Task: estimate the PBEsol result for Li2CuAuO2 [Fmmm].
Answer: cell volume V 580.7 Å³ and number of atoms in the cell 48